DFT results

compound  symmetry  method  result
LaPdPb  P-62m, No. 189  DFT-r2SCAN  ħω_p (r²SCAN) 2.16 eV; ρ(300 K) for 8 nm × 8 nm wire from r2SCAN 50.2 micro-ohm cm; electrical resistivity due to phonon scattering at 77 K, calculated with Ziman's formula and the r2SCAN functional 11.51 micro-ohm cm; phonon-limited temperature coefficient of resistivity α (r2SCAN, 300 K) 0.34 % per K; τ_Drude(300 K) 19.8 fs; maximum-to-minimum directional resistivity ratio from the r²SCAN functional 1.69
Pd₃Tl₂Se₂  R-3m, No. 166  DFT-r2SCAN  ħω_p (r²SCAN) 3.01 eV; ρ(300 K) for 8 nm × 8 nm wire from r2SCAN 104.0 micro-ohm cm; electrical resistivity due to phonon scattering at 77 K, calculated with Ziman's formula and the r2SCAN functional 17.38 micro-ohm cm; phonon-limited temperature coefficient of resistivity α (r2SCAN, 300 K) 0.34 % per K; Drude relaxation time at 300 K (r2SCAN) 6.8 fs; resistivity anisotropy ρ_max/ρ_min 1.05
ThPtSi  I4₁md, No. 109  DFT-r2SCAN  ħω_p (r²SCAN) 3.02 eV; ρ(300 K) for 8 nm × 8 nm wire from r2SCAN 104.2 micro-ohm cm; electrical resistivity due to phonon scattering at 77 K, calculated with Ziman's formula and the r2SCAN functional 21.69 micro-ohm cm; phonon-limited temperature coefficient of resistivity α (r2SCAN, 300 K) 0.35 % per K; Drude relaxation time at 300 K (r2SCAN) 4.9 fs; resistivity anisotropy ρ_max/ρ_min 2.46
BaHg₂  P6/mmm, No. 191  DFT-r2SCAN  ħω_p (r²SCAN) 4.15 eV; electrical resistivity due to phonon scattering at 77 K, calculated with Ziman's formula and the r2SCAN functional 11.51 micro-ohm cm; phonon-limited temperature coefficient of resistivity α (r2SCAN, 300 K) 0.34 % per K; Drude relaxation time at 300 K (r2SCAN) 5.9 fs; resistivity anisotropy ρ_max/ρ_min 1.00; smallest principal value of the phonon-limited resistivity tensor at 300 K 48.02 micro-ohm cm
La₃Ni₄Ga₂  C2/m, No. 12  DFT-r2SCAN  ħω_p (r²SCAN) 2.86 eV; ρ(300 K) for 8 nm × 8 nm wire from r2SCAN 78.8 micro-ohm cm; resistivity due to phonon scattering at 77 K, calculated with Ziman's formula 20.29 micro-ohm cm; phonon-limited temperature coefficient of resistivity α (r2SCAN, 300 K) 0.346 % per K; Drude relaxation time at 300 K (r2SCAN) 6.0 fs; maximum-to-minimum directional resistivity ratio from the r²SCAN functional 2.4
CeNiAl  P-62m, No. 189  DFT-r2SCAN  ħω_p (r²SCAN) 1.92 eV; ρ(300 K) for 8 nm × 8 nm wire from r2SCAN 51.2 micro-ohm cm; electrical resistivity due to phonon scattering at 77 K, calculated with Ziman's formula and the r2SCAN functional 15.56 micro-ohm cm; phonon-limited temperature coefficient of resistivity α (300 K) 0.35 % per K; Drude relaxation time at 300 K (r2SCAN) 17.4 fs; maximum-to-minimum directional resistivity ratio from the r²SCAN functional 3.29
Ti₂PdN  P6₃/mmc, No. 194  DFT-r2SCAN  ħω_p (r²SCAN) 3.98 eV; ρ(300 K) for 8 nm × 8 nm wire from r2SCAN 41.4 micro-ohm cm; electrical resistivity due to phonon scattering at 77 K, calculated with Ziman's formula and the r2SCAN functional 4.17 micro-ohm cm; phonon-limited temperature coefficient of resistivity α (r2SCAN, 300 K) 0.40 % per K; Drude relaxation time at 300 K (r2SCAN) 8.9 fs; resistivity anisotropy ρ_max/ρ_min 1.44